First-principles data

Compound	Symmetry	Functional	Result
ZnRh$_{2}$Ge	Fm$\bar{3}$m, No. 225	r2SCAN	cell volume V (16 atoms) 215.5 Å³; volume per atom 13.47 Å³
pyrochlore LHO	Fd$\bar{3}$m, No. 227	PBEsol	volume of the conventional unit cell 1220 Å³; number of formula units Z 8; volume per atom 13.87 Å³
FeF2	C2/m	r2SCAN+U	unit-cell volume 218.0 Å³; number of formula units Z 6
RhScLu$_{2}$C$_{4}$	Immm, No. 71	r2SCAN	cell volume (Z = 2) 199.4 Å³; volume per atom 12.46 Å³